DFT results

Compound, Space group, System, Method, Remark, Result
K3NaW2O8, C2/c, hole transport, r2SCAN + spin-orbit coupling, "The holes are so heavy that they may hop rather than move in bands, which the calculation assumes", thermopower at 900 K for a doping level of 1e+18 cm⁻³ 893 μV/K; thermopower at 900 K for a doping level of 1e+19 cm⁻³ 695 μV/K; thermopower at 900 K for a doping level of 1e+20 cm⁻³ 496 μV/K; thermopower at 900 K for a doping level of 1e+21 cm⁻³ 297 μV/K
WCoB, Pnma, hole transport, HSE06 + spin-orbit coupling, -, thermopower at 900 K for a doping level of 1e+18 cm⁻³ -8 μV/K; thermopower at 900 K for a doping level of 1e+19 cm⁻³ -8 μV/K; thermopower at 900 K for a doping level of 1e+20 cm⁻³ -7 μV/K; thermopower at 900 K for a doping level of 1e+21 cm⁻³ 3 μV/K
calcium dioxide, C2/c, conduction electrons, r2SCAN + spin-orbit coupling, -, thermopower at 900 K for a doping level of 1e+18 cm⁻³ -853 μV/K; thermopower at 900 K for a doping level of 1e+19 cm⁻³ -654 μV/K; thermopower at 900 K for a doping level of 1e+20 cm⁻³ -456 μV/K; thermopower at 900 K for a doping level of 1e+21 cm⁻³ -256 μV/K
Ag2HgSnSeS3, Cm, conduction electrons, r2SCAN + spin-orbit coupling, "The undoped crystal's own electrons and holes change the coefficient by 10 μV/K or more up to 10¹⁸ per cm³ at 600 K and up to 10¹⁹ at 900 K, and the second set's often at heavier doping and lower temperature too. Those values hang on the gap, and on giving electrons and holes the same relaxation time. r2SCAN usually makes a gap too narrow. HSE06 gives these bands a gap of 0.83 eV", thermopower at 900 K for a doping level of 1e+18 cm⁻³ -104 μV/K; thermopower at 900 K for a doping level of 1e+19 cm⁻³ -127 μV/K; thermopower at 900 K for a doping level of 1e+20 cm⁻³ -74 μV/K
ZrGeTe, P4/nmm, hole transport, HSE06 + spin-orbit coupling, -, thermopower at 900 K for a doping level of 1e+21 cm⁻³ 6 μV/K
rutile zinc(II) fluoride, -, hole transport, r2SCAN + spin-orbit coupling, -, thermopower at 900 K for a doping level of 1e+18 cm⁻³ 917 μV/K; thermopower at 900 K for a doping level of 1e+19 cm⁻³ 719 μV/K; thermopower at 900 K for a doping level of 1e+20 cm⁻³ 520 μV/K; thermopower at 900 K for a doping level of 1e+21 cm⁻³ 321 μV/K
Ba6Y2W3O18, R-3m, hole transport, r2SCAN + spin-orbit coupling, -, thermopower at 900 K for a doping level of 1e+18 cm⁻³ 862 μV/K; thermopower at 900 K for a doping level of 1e+19 cm⁻³ 664 μV/K; thermopower at 900 K for a doping level of 1e+20 cm⁻³ 465 μV/K; thermopower at 900 K for a doping level of 1e+21 cm⁻³ 266 μV/K
CaPtP, Pmc2_1, hole transport, r2SCAN + spin-orbit coupling, "The undoped crystal's own electrons and holes change the coefficient by 10 μV/K or more up to 10²⁰ per cm³ at 300 K, up to 10²⁰ at 600 K and up to 10²¹ at 900 K, and the second set's often at heavier doping and lower temperature too. Those values, of which some even have their sign reversed, hang on the overlap, and on giving electrons and holes the same relaxation time. r2SCAN can close a real gap. HSE06 gives these bands no gap", thermopower at 900 K for a doping level of 1e+18 cm⁻³ -42 μV/K; thermopower at 900 K for a doping level of 1e+19 cm⁻³ -41 μV/K; thermopower at 900 K for a doping level of 1e+20 cm⁻³ -22 μV/K; thermopower at 900 K for a doping level of 1e+21 cm⁻³ 55 μV/K